Computed values

TiAl2Si (space group I-4m2) / r2SCAN / density: 3.690 g/cm³ / mean distance to the nearest neighbour: 2.659 Å / lattice constant a: 3.760 Å / lattice constant c: 8.272 Å / mean distance from the Ti site to its 12 nearest neighbours: 2.749 Å
ZnCaO2 (space group #63) / HSE06 / density: 4.585 g/cm³ / mean distance to the nearest neighbour: 2.063 Å / lattice constant a: 3.189 Å / lattice constant b: 10.94 Å / lattice constant c: 5.711 Å / mean distance from the Ca site to its 6 nearest neighbours: 2.429 Å
melt-quenched amorphous Sb–Te–Se (18 at.% Sb, 31 at.% Te and 51 at.% Se) / r2SCAN+rVV10 (remark: a learned potential made the glass) / density: 5.25 g/cm³
Ca8CrNb7O32 (space group #1) / r2SCAN / density: 3.82 g/cm³ / energy above competing phases: 99 meV/atom / cohesive energy: 6.04 eV/atom
SnCu2PS4F (space group #4) / r2SCAN+rVV10 / density: 4.17 g/cm³ / energy above competing phases: 57 meV/atom / cohesive energy: 3.85 eV/atom
Hf3N (space group #167) / r2SCAN+rVV10 / density: 13.28 g/cm³ / energy above competing phases: 22 meV/atom / cohesive energy: 7.28 eV/atom / states at Fermi level: 0.65 per eV per atom
amorphous La54Ti46 oxide / r2SCAN+rVV10 (remark: a learned potential made the glass) / density: 5.339 g/cm³ / Young's modulus: 90.972 GPa / mean coordination of the cations: 6.419 / mean bond length: 2.277 Å / formation energy: -3.608 eV/atom
NbSi (space group #63) / r2SCAN / density: 6.55 g/cm³ / energy above competing phases: 40 meV/atom / cohesive energy: 6.15 eV/atom / states at Fermi level: 0.51 per eV per atom
melt-quenched amorphous SnMgSiOx (Sn:Mg:Si = 66:25:9) / r2SCAN+rVV10 (remark: a learned potential made the glass) / density: 5.572 g/cm³ / Young's modulus: 117 GPa / mean coordination of the cations: 5.47 / mean bond length: 2.033 Å / formation energy: -2.09 eV/atom
Th4Ge3Se (space group #139) / r2SCAN / density: 9.12 g/cm³ / energy above competing phases: -1 meV/atom / cohesive energy: 5.93 eV/atom / states at Fermi level: 0.41 per eV per atom
KNbAs2O8 (space group P21/c) / r2SCAN / density: 3.48 g/cm³ / energy above competing phases: 9 meV/atom / cohesive energy: 4.90 eV/atom
CaCs2Te2 (space group #72) / r2SCAN / density: 3.676 g/cm³ / mean distance to the nearest neighbour: 3.371 Å / lattice constant a: 8.442 Å / lattice constant b: 15.48 Å / lattice constant c: 7.755 Å / mean distance from the Te site to its 2 nearest neighbours: 3.054 Å
Au4Ag5 (space group #139) / r2SCAN / density: 14.10 g/cm³ / energy above competing phases: 9 meV/atom / cohesive energy: 3.18 eV/atom / states at Fermi level: 0.26 per eV per atom
melt-quenched amorphous HfLaAlZrOx (Hf:La:Al:Zr = 42:31:15:12) / r2SCAN+rVV10 (remark: a learned potential made the glass) / density: 7.14 g/cm³
Hf2Ba2Si3O12 (space group #19) / r2SCAN / density: 5.65 g/cm³ / energy above competing phases: 2 meV/atom / cohesive energy: 6.82 eV/atom
Ca2SiGeO6 (space group #225) / r2SCAN / density: 4.726 g/cm³ / mean distance to the nearest neighbour: 1.950 Å / lattice constant a: 7.301 Å / mean distance from Si to its 6 nearest neighbours: 1.781 Å / mean distance from Ge to its 6 nearest neighbours: 1.869 Å